Computed values

Q: What does DFT-PBE give for B20 MnSi [P213]?
A: The unit cell volume (Z = 4) is 92.15 Å³ and the volume per atom is 11.52 Å³.

Task: estimate the DFT-HSE06 result for Au<sub>8</sub>Pt [I4/mmm].
Answer: unit cell volume (18 atoms) 310.6 Å³

Task: estimate the DFT-r2SCAN result for Ca2Tm3As3TeS [Cm].
Answer: unit cell volume (20 atoms) 501.2 Å³

Q: What does PET-OMat-S (machine-learned potential) give for Au<sub>3</sub>Mg<sub>4</sub>Ru [P4/mmm]?
A: The unit cell volume (Z = 1) is 138.5 Å³ and the volume per atom is 17.32 Å³.

Q: What does DFT-r2SCAN give for Ba<sub>2</sub>O<sub>6</sub>PuTi [Fm-3m]?
A: The unit cell volume is 585.6 Å³ and the number of formula units Z is 4.

Q: What does OFR2 give for Na2Te [Fm-3m]?
A: The unit cell volume (12 atoms) is 371.2 Å³.

Q: What does r2SCAN+rVV10 give for BI<sub>4</sub>Na [Cmcm]?
A: The unit cell volume is 865.7 Å³ and the number of formula units Z is 4.

Q: What does DFT-r2SCAN give for Sr2Au2Ga [C2/m]?
A: The unit cell volume (20 atoms) is 527.4 Å³ and the volume per atom is 26.37 Å³.